DFT results

Q: What does r²SCAN+rVV10 give for Cu2Ni3S4 in P321, No. 150?
A: The unit cell volume (Z = 8) is 1013 Å³.

Q: What does r²SCAN+U give for Cu5FeO4 in P-1?
A: The unit cell volume is 551.2 Å³ and the number of formula units Z is 4.

Q: What does PBEsol give for B2PN in P-4m2, No. 115?
A: The unit cell volume (4 atoms) is 34.43 Å³.

Q: What does r2SCAN give for Ba3SrNb2O9 in P-3m1, No. 164?
A: The unit cell volume is 235.1 Å³, the number of atoms in the cell is 15 and the volume per atom is 15.67 Å³.

Task: estimate the rev-vdW-DF2 result for NiPTe3 in C2/m, No. 12.
Answer: unit cell volume (Z = 4) 495.6 Å³ and volume per atom 24.78 Å³

Q: What does rSCAN give for luzonite Ga3AlAs4 in P-43m, No. 215?
A: The unit cell volume (8 atoms) is 183.1 Å³.

Task: estimate the PBEsol result for Ir3Se8 in R-3, No. 148.
Answer: unit cell volume (hexagonal axes, 33 atoms) 633.4 Å³ and volume per atom 19.20 Å³

Task: estimate the PBEsol result for β-gallium nitride.
Answer: unit cell volume (Z = 4) 91.11 Å³ and volume per atom 11.39 Å³